First-principles data

compound	space group	case	method	total magnetic moment per atom [μ_B/atom]
PuRhH3	Pm-3m	-	r2SCAN	1.1
WSc2O5	P21/c	-	r2SCAN	0.0
In2Sc4O9	P-3	-	r2SCAN	0.0
NbMnNi2	I4/mmm	spins parallel	PBEsol	0.6